DFT results

We ran DFT-PBEsol on orthorhombic AlCo2Rh (Immm) and found that its cell volume is 95.58 Å³, its number of atoms in the cell is 8 and its volume per atom is 11.95 Å³.
We ran MACE-MPA-0+D3(BJ) (machine-learned potential) on monoclinic tellurium (P21) and found that its unit cell volume (4 atoms) is 143.4 Å³.
We ran DFT-HSE06 on orthorhombic CMo2N2Nb2 (Imm2) and found that its conventional cell volume (Z = 2) is 158.1 Å³.
When tetragonal Al3Co4In3Mn2 (I4/mmm) is calculated with DFT-PBEsol (remark: doubtful: two programs disagree under PBEsol), the unit cell volume (24 atoms) is 324.3 Å³.